DFT results

At the HISS level, NbZr (Pmm2, No. 25) shows a mean atomic volume of 21 Å³ per atom.
At the r2SCAN+U level, FeRaLiF$_6$ (P312, No. 149) shows a mean atomic volume of 15 Å³ per atom.